First-principles data

We ran r²SCAN+rVV10 on monoclinic Cl8Pa2Te (space group #12) and found that its electron density of states mass is 21 m_e, its effective density of conduction states at 300 K is 2.5e+21 per cm³, its distance to the next conduction band is 0.00 eV, its hole mass is 30 m_e, its hole density of states mass is 12 m_e and its effective density of valence states at 300 K is 1e+21 per cm³.
When SrAl2C2 (space group P-3m1) is calculated with r2SCAN meta-GGA, the electron density of states mass is 1.1 m_e, the effective density of conduction states at 300 K is 2.8e+19 per cm³, the distance to the next conduction band is 3.04 eV, the hole mass is 0.80 m_e, the hole density of states mass is 1.8 m_e and the effective density of valence states at 300 K is 5.9e+19 per cm³.
We ran r²SCAN+rVV10 on Tl2Bi2US6 (space group C2/m) and found that its electron density of states mass is 5.7 m_e, its effective density of conduction states at 300 K is 3.4e+20 per cm³, its distance to the next conduction band of its spin is 0.00 eV, its hole mass is 12 m_e, its hole density of states mass is 7.7 m_e and its effective density of valence states at 300 K is 5.4e+20 per cm³.
We ran r2SCAN meta-GGA on LiNpO2(PO4) (space group P-1) and found that its electron density of states mass is 6.6 m_e, its effective density of conduction states at 300 K is 4.2e+20 per cm³, its distance to the next conduction band of its spin is 0.06 eV, its distance to the conduction bottom of the other spin is 0.35 eV, its hole density of states mass is 32 m_e and its effective density of valence states at 300 K is 4.5e+21 per cm³.
We ran r2SCAN meta-GGA on KB3H8 (space group Cmcm) and found that its electron density of states mass is 2.3 m_e, its effective density of conduction states at 300 K is 8.5e+19 per cm³, its distance to the next conduction band is 0.00 eV, its hole mass is 2.0 m_e, its hole density of states mass is 2.2 m_e and its effective density of valence states at 300 K is 8.3e+19 per cm³.
When hexagonal HP3Sr5 (space group #193) is calculated with r²SCAN+rVV10, the electron density of states mass is 2.0 m_e, the effective density of conduction states at 300 K is 7e+19 per cm³, the distance to the next conduction band is 0.00 eV, the hole mass is 0.32 m_e, the hole density of states mass is 0.33 m_e and the effective density of valence states at 300 K is 4.8e+18 per cm³.
We ran r2SCAN meta-GGA on orthorhombic CdCu2S2Se2Sn (space group #42) and found that its electron density of states mass is 0.079 m_e, its effective density of conduction states at 300 K is 5.6e+17 per cm³, its distance to the next conduction band is 1.91 eV, its hole mass is 1.1 m_e, its hole density of states mass is 1.7 m_e and its effective density of valence states at 300 K is 5.7e+19 per cm³.
We ran r²SCAN+rVV10 on tetragonal Br2CeCl4Rb2 (space group #139) and found that its electron density of states mass is 40 m_e, its effective density of conduction states at 300 K is 6.2e+21 per cm³, its distance to the next conduction band is 0.20 eV, its hole mass is 1.8 m_e, its hole density of states mass is 4.8 m_e and its effective density of valence states at 300 K is 2.6e+20 per cm³.
We ran r2SCAN meta-GGA on monoclinic LaNa2S4Sm (space group #10) and found that its electron density of states mass is 0.82 m_e, its effective density of conduction states at 300 K is 1.9e+19 per cm³, its distance to the next conduction band is 0.08 eV, its hole mass is 1.6 m_e, its hole density of states mass is 4.8 m_e and its effective density of valence states at 300 K is 2.6e+20 per cm³.
We ran r²SCAN+rVV10 on cubic I6KLuRb2 (space group #225) and found that its electron density of states mass is 4.8 m_e, its effective density of conduction states at 300 K is 2.7e+20 per cm³, its distance to the next conduction band is 0.00 eV, its hole mass is 1.5 m_e, its hole density of states mass is 6.1 m_e and its effective density of valence states at 300 K is 3.8e+20 per cm³.
We ran r²SCAN+U on BiCo(PO4)2 (space group P-3m1) and found that its electron density of states mass is 5.2 m_e, its effective density of conduction states at 300 K is 2.9e+20 per cm³, its distance to the next conduction band of its spin is 0.08 eV, its hole mass is 3.6 m_e, its hole density of states mass is 5.8 m_e and its effective density of valence states at 300 K is 3.5e+20 per cm³.
We ran r²SCAN+rVV10 on C4H12Si (space group Pnma) and found that its electron density of states mass is 0.59 m_e, its effective density of conduction states at 300 K is 1.1e+19 per cm³, its distance to the next conduction band is 0.50 eV, its hole mass is 5.5 m_e, its hole density of states mass is 5.5 m_e and its effective density of valence states at 300 K is 3.2e+20 per cm³.
We ran r²SCAN+rVV10 on RbS2 (space group I-42d) and found that its electron density of states mass is 4.0 m_e, its effective density of conduction states at 300 K is 2e+20 per cm³, its distance to the next conduction band is 0.23 eV, its hole mass is 5.8 m_e, its hole density of states mass is 11 m_e and its effective density of valence states at 300 K is 9.1e+20 per cm³.
When monoclinic TbTe6Tl3Y2 (space group #12) is calculated with r²SCAN+rVV10, the electron density of states mass is 2.9 m_e, the effective density of conduction states at 300 K is 1.3e+20 per cm³, the distance to the next conduction band is 0.21 eV, the hole mass is 0.22 m_e, the hole density of states mass is 0.22 m_e and the effective density of valence states at 300 K is 2.5e+18 per cm³.
When P3BrCl14 (space group I4/m) is calculated with r²SCAN+rVV10, the electron density of states mass is 1.3 m_e, the effective density of conduction states at 300 K is 3.8e+19 per cm³, the distance to the next conduction band is 0.38 eV, the hole mass is 13 m_e, the hole density of states mass is 21 m_e and the effective density of valence states at 300 K is 2.4e+21 per cm³.
We ran r²SCAN+U on ZnFe2(AsO4)2(OH)2 (space group P21/c) and found that its electron density of states mass is 27 m_e, its effective density of conduction states at 300 K is 3.4e+21 per cm³, its distance to the next conduction band of its spin is 0.00 eV, its hole mass is 8.2 m_e, its hole density of states mass is 11 m_e and its effective density of valence states at 300 K is 8.6e+20 per cm³.